Computed values

Within r²SCAN, Ca₂CuAu₃Al₄ (space group P-4m2) is found to have an energy above hull (E_hull) of 33 meV per atom, a cohesive energy Ec of 3.87 eV/atom, a DOS at the Fermi level of 0.40 per eV per atom, an unrenormalized Sommerfeld coefficient γ0 of 9.5 mJ/(mol K²), a density of 7.16 g/cc and a heat of formation with spin-orbit effects included of -0.627 eV/atom.

Within PBEsol, Ta₃Au (space group Cmmm) is found to have a lowest optical phonon frequency at Γ (imaginary shown as negative) of 42.38 cm⁻¹, a directionally averaged linear coefficient of thermal expansion (CTE) at 300 K of 7.548 10⁻⁶/K, a heat-capacity-weighted average of the mode Grüneisen parameters at 300 K of 2.022, an isobaric heat capacity at 300 K of 100.12 J/(mol K) and an entropy (298.15 K) of 160.64 J/(mol K).